zinc-blende gallium monophosphide by r2SCAN => cell volume (Z = 4) 162.0 Å³
Ga2Cs2Se5 (C2/c) by PBE => unit cell volume 1301 Å³, number of atoms in the cell 36